Calculated properties

[mBEEF] TaB2 in P-3m1, Rh substituting for Ta, 1 in 18 (remark: doubtful: it includes the strain energy of another functional's geometry): substitution energy E_sub = 1.32 eV
[r²SCAN] AuCd₃ in P6₃cm, #185: ΔHf = -0.17 eV per atom
[r²SCAN] YB3O6 in C2: net magnetization = 0.00 μ_B/atom
[AFQMC on cohesion (with the RPA's size correction)] zinc-blende AlP in F-43m: E_coh (AFQMC) = 4.32 eV per atom, relative correlation contribution to the cohesive energy = 38 % [expt.: cohesive energy = 4.26 eV per atom (bulk 3D crystal)]
[HSE] Nb3Si2 in P4/mbm, Ir substituting for Nb (6-fold site), 1 in 18: N(E) within ~0.4 eV of EF = 0.395 states/eV per atom
[LDA+SOC] La₂SbSe in P4/mmm, #123: N(E) within ~0.2 eV of EF = 0.430 states/eV per atom, Fermi velocity averaged over the Fermi surface = 6.058 10⁵ m/s
[r²SCAN+rVV10] amorphous Zn62Ga17Si12In9 oxide (remark: a learned potential made the glass): high-frequency dielectric constant = 3.72, static permittivity εs = 12.1
[r²SCAN] Fe₂TaSn in Fm3̄m, #225: imaginary dielectric function ε2 (interband only) at 3 eV = 22, imaginary dielectric function ε2 (interband only) at 5 eV = 11
[HSE06+SOC] Ba₃(AsO₄)₂ in R3̄m, #166, electrons in the conduction band: S at carrier concentration 1e+18 cm⁻³ and T = 600 K = -468 uV/K, S at carrier concentration 1e+19 cm⁻³ and T = 600 K = -274 uV/K, S at carrier concentration 1e+20 cm⁻³ and T = 600 K = -107 uV/K
[r²SCAN] La₂YSn in P4/mmm, #123: abs. cross section per particle volume (small sphere in water, 400–700 nm) = 19 μm²/μm³, abs. cross section per particle volume (small sphere in water, 700–1350 nm) = 5.4 μm²/μm³
[r²SCAN] Hf3MoB4 in Pm: DOS at the Fermi level = 0.34 per eV per atom
[r²SCAN] PtAu(SO₄)₂ in C2/m, #12: Neel temperature = 22 K, mean-field critical temperature = 38 K, paramagnetic Curie temperature θp = -45 K, width of the magnon spectrum = 22 meV, maximum spin-wave velocity = 14 km s⁻¹, spin-wave velocity along the slowest direction = 4.8 km s⁻¹
[r²SCAN] Zn₂SnSiP₄ in I4̄, #82, T = 600 K: cutoff frequency for 50% of the phonon heat transport = 47 cm-1, cutoff frequency for 90% of the phonon heat transport = 78 cm-1
[SevenNet-l3i5 (machine-learned potential)] Au₇Ag₂ in P3̄1m, #162: mean atomic volume = 18.1 A^3/atom
[r²SCAN+SOC] BiGa₂AlO₆ in C2/c, #15: spin-orbit-induced spin splitting in the valence band = 0.00 meV, valence-band spin-splitting coefficient α = 0.00 eV Å, CB spin splitting = 0.00 meV, k-linear conduction-band spin-splitting coefficient = 0.00 eV Å
[r²SCAN] Pt₂FeGa in P4/mmm, #123: EFG Vzz (Fe) = 7.95 ×10²¹ V/m², electric field gradient asymmetry η at the iron nucleus = 0.00, EFG Vzz (Ga) = -0.01 ×10²¹ V/m²